Computed values

* double perovskite Mn2FeReO6: r²SCAN unit cell volume 208.0 Å³, number of atoms in the cell 20